crystal & symmetry & case & theory & remark & result \\
\hline
Li2HfZr3N6 & Cm & - & DFT (PBEsol) & doubtful: it relaxed to a cell whose proportions differ from the given one's by over 8% & orientationally averaged effective hole mass (harmonic average) 0.761 m0; mixing energy relative to LiHf2N3 and LiZr2N3 in the P-3m1 structure 0.370 meV/atom \\
PbSnS2 & Amm2 & +0.5% biaxial strain parallel to (001) & r²SCAN+rVV10 & - & orientationally averaged effective hole mass (harmonic average) 0.217 m0; strain energy 0.499 meV/atom; average in-plane normal stress (+ tensile, − compressive) 0.638 GPa \\